Bi2Sc2Sb2S9 (space group Cm) was studied in r2SCAN+D3(BJ), where its mean distance between the S site and its first-shell neighbors equals 2.749 angstrom.